Computed values

compound & space group & method & remark & formation energy from the elements [eV/atom] \\
\hline
monoclinic Bi4Lu2O9 & No. 12 & revTPSS & doubtful: it includes the strain energy of another functional's geometry & -1.96 \\